Ni7AlAs2 [#139] / r²SCAN / bulk modulus: 181 GPa
C4H10N4Na2O7 [P-1] / r2SCAN+rVV10 / bulk modulus: 23 GPa
CaCuAuSi2 [#119] / r²SCAN / bulk modulus: 103 GPa
ScZrRu [#63] / r²SCAN / bulk modulus: 113 GPa
Ca2HfO4 [#61] / r²SCAN / bulk modulus: 137 GPa
Mg5ZnO6 [#12] / r2SCAN+U / bulk modulus: 171 GPa
ScZrIr2 [#123] / r²SCAN / bulk modulus: 183 GPa
CrTa4NbB6 [#10] / MACE-MPA-0 (machine-learned potential) / bulk modulus: 296 GPa